DFT results

RbYS2O8 (P-3)
functional: r²SCAN
volume: 16.5 Å³/atom

Hf3ZrN4 (R-3m)
functional: r²SCAN
volume: 11.7 Å³/atom